Computed values

Cu1 La5 Zn4 (P4/mmm)
functional: r²SCAN
absorption of a small sphere in water (400 to 700 nm): 21 μm²/μm³
absorption of a small sphere in water (700 to 1350 nm): 5.4 μm²/μm³

Bi1 La2 N1 (P4/nmm)
functional: r2SCAN+SOC
remark: The undoped crystal's own electrons and holes change the coefficient by 10 μV/K or more up to 10²⁰ per cm³ at 300 K, up to 10²⁰ at 600 K and up to 10²¹ at 900 K, and the second set's often at heavier doping and lower temperature too. Those values, of which some even have their sign reversed, hang on the overlap, and on giving electrons and holes the same relaxation time. r2SCAN can close a real gap
undoped Seebeck coefficient with scattering by density of states (600 K): -11 μV/K
undoped Seebeck coefficient with scattering by density of states (900 K): -23 μV/K

PbAlIO6 (P312), at 600 K
functional: r²SCAN
median free path (heat carriers): 5.2 nm
median speed (heat carriers): 2.3 km/s
median lifetime (heat carriers): 2.9 ps

Nd4Si3S12 (R3c)
functional: r²SCAN
mean phonon frequency (Nd): 100 cm-1
mean phonon frequency (Si): 393 cm-1
mean phonon frequency (S): 247 cm-1

ZrVO4F (C2/m)
functional: r²SCAN
rms displacement along one axis at 0 K (Zr): 0.034 Å
rms displacement along one axis at 0 K (V): 0.036 Å
rms displacement along one axis at 0 K (O): 0.062 Å
rms displacement along one axis at 0 K (F): 0.066 Å

I2 Pd1 S6 (P-1)
functional: r2SCAN+rVV10
electron mass (at 13° from [110]): 0.41 m_e
electron mass (at 13° from c): 2.5 m_e
electron mass (at 28° from [1−10]): 6.1 m_e

F8 K1 Na2 Zr1 (P2/m)
functional: r2SCAN shifted to the HSE06 gap
refractive index at 589 nm (at 6° from c): 1.39
refractive index at 589 nm (along b): 1.40
refractive index at 589 nm (nearly perpendicular to the bc plane): 1.58

As2 Li1 O7 Sc1 (C2)
functional: r²SCAN
hole mass (along b): 2.3 m_e
hole mass (at 13° from the normal to the ab plane): 4.4 m_e
hole mass (at 13° from a): 8.8 m_e

Eu1 Ni1 Sn3 (I4mm), +1.6% biaxial strain in the (001) plane
functional: PBEsol
lattice constant a: 4.745 Å
lattice constant c: 10.46 Å
density: 7.991 g/cm³
mean distance to the nearest neighbour: 2.668 Å
shortest distance from Sn to its first shell of neighbours: 2.439 Å
longest distance from Sn to its first shell of neighbours: 2.525 Å

Al1 Pt2 (Pmma)
functional: r²SCAN
states at Fermi level with spin-orbit coupling: 0.19 per eV per atom
cohesive energy with spin-orbit coupling: 5.50 eV/atom

SrPbI4 (P2/m)
functional: r2SCAN+rVV10
nearest neighbours (Pb–I): 3.24 Å
nearest neighbours (Sr–I): 3.27 Å

Au1 Nb1 Ta3 (P-1)
functional: r²SCAN
formation energy: -0.02 eV per atom